With HSEsol, we obtain for hexagonal Hf2RuAl3 in P63/mmc a calculated band gap of 0.00 eV.
Calculations on orthorhombic Rb2KCdF5 in Immm with HSE yield a calculated band gap of 6.01 eV.
Calculations on tetragonal Ti5MnCo4 in P4/mmm with r²SCAN yield a calculated band gap of 0.00 eV.
With HSE, we obtain for trigonal ordered Mg0.25Cd0.75S in P3m1 (uniaxial strain ε = +1.5% along [0001]) a calculated band gap of 2.47 eV.